{"formula": "Ag1 Ba4 Bi8", "sg": "No. 25", "xc": "r2SCAN+rVV10", "calculated Eg^SOC [eV]": 0.00}
{"formula": "P4 Te1 Y5", "sg": "No. 71", "xc": "DFT (r2SCAN)", "calculated Eg^SOC [eV]": 0.00}